Computed values

formula	symmetry	functional	result
AgCuPdSn	F-43m	DFT-PBE	unit cell volume 268.3 Å³; number of atoms in the cell 16
ScRh3	P63/mmc	DFT-HSE06	volume of the unit cell 117.8 Å³; number of atoms in the cell 8